Calculated properties

monoclinic indium monoselenide, missing In atom (VIn) by r2SCAN+rVV10 with HSE06 band edges (remark: further charges may be stable) → unpaired electron count at charge +3 0.00, unpaired electron count at charge +1 0.00, unpaired electron count at charge 0 1, unpaired electron count at charge -1 0.00, unpaired electron count at charge -2 1, unpaired electron count at charge -3 0.00